Calculated properties

Ba2NiPt6P (space group R-3m, rhombohedral) was studied in r²SCAN, where its Ba 5d PDOS at E_F (states/eV/Ba atom) equals 0.16, its Ni 3d PDOS at E_F (states/eV/Ni atom) equals 0.96, its Pt 5d PDOS at E_F (states/eV/Pt atom) equals 0.37 and its P 3p PDOS at E_F (states/eV/P atom) equals 0.22.